Computed values

Compound, Space group, Functional, Remark, Energy of mixing from TiC and NbC in the Fm-3m structure [meV/atom]
TiNb3C4, #221, r2SCAN, doubtful: it includes the strain energy of another functional's geometry, -31.11